DFT results

the RPA on a second structure type (on r2SCAN's orbitals) predicts that NbRhSb (F-43m, no. 216) has a relative energy of the ZrBeSi-type phase in the random-phase approximation of 12 meV/atom and an abs(ΔE_RPA) vs. the ZrBeSi-type phase of 12 meV/atom.